Computed values

We ran r2SCAN+rVV10 on CsMgScSe₂S (space group Cmcm) and found that its magnetic moment per formula unit is 0.00 μB.

We ran LDA on FePbF₆ (space group R-3) and found that its magnetic moment is 4.00 μB/formula unit.